First-principles data

formula; space group; system; functional; DOS within ~0.2 eV of E_F [states/eV per atom]
hexagonal Mo3Ru2Ni (11-20) surface; P-6m2, No. 187; 5.4 Å film; LDA; 1.174
tetragonal V7Ru; I4/mmm, No. 139; -; optB88-vdW; 1.108